Computed values

When BaSc2AgZn (I4mm) is calculated with r²SCAN, the unit cell volume (Z = 2) is 269.6 Å³.

When Zn2AlO2N (Cmc21) is calculated with HSE06, the cell volume V (24 atoms) is 272.2 Å³.

When PbSi3C2Ge2 (P3m1) is calculated with GFN1-xTB (tight binding), the volume of the unit cell (8 atoms) is 138.4 Å³ and the volume per atom is 17.30 Å³.

We ran r²SCAN+rVV10 on Ba2TlSn4Bi (R-3m) and found that its unit cell volume (hexagonal axes) is 803.8 Å³, its number of atoms in the cell is 24 and its volume per atom is 33.49 Å³.

When LaSc3As4Se4 (Pm) is calculated with PBEsol, the cell volume (12 atoms) is 246.5 Å³.

We ran EAM (force field) on PtAl7 (R-3m) (remark: doubtful: it relaxed to a cell whose proportions differ from the given one's by over 8%) and found that its volume of the conventional unit cell (hexagonal axes, 24 atoms) is 386.3 Å³.

We ran SevenNet-0 (machine-learned potential) on cubic SrTiO3 (Pm-3m) and found that its unit cell volume (5 atoms) is 61.35 Å³.

When In6LuScO2 (Fm-3m) is calculated with PBEsol, the unit cell volume is 833.8 Å³ and the number of formula units Z is 4.

When RbGaSnF6 (P3) is calculated with r²SCAN, the unit cell volume (9 atoms) is 147.0 Å³.

We ran r²SCAN on Co2RuIr (I-4m2) and found that its volume of the conventional unit cell is 99.84 Å³ and its number of formula units Z is 2.

We ran r²SCAN on Mn2CoSb (F-43m) and found that its unit cell volume (16 atoms) is 230.9 Å³ and its volume per atom is 14.43 Å³.

When ZnInGaS4 (R3m) is calculated with r²SCAN+rVV10, the unit cell volume (hexagonal axes, Z = 3) is 440.8 Å³.

When Hf3SnO8 (Pmm2) is calculated with PBE, the cell volume (Z = 1) is 137.4 Å³ and the volume per atom is 11.45 Å³.

When GdBi31O16Se32 (P1) is calculated with r²SCAN+rVV10, the volume of the conventional unit cell is 1937 Å³ and the number of atoms in the cell is 80.

We ran r²SCAN+U on Tl2Cr3O12 (Pbcn) and found that its unit cell volume is 993.5 Å³, its number of atoms in the cell is 68 and its volume per atom is 14.61 Å³.

When Hf3NbO8 (I-42m) is calculated with PBE, the unit-cell volume (24 atoms) is 268.1 Å³ and the volume per atom is 11.17 Å³.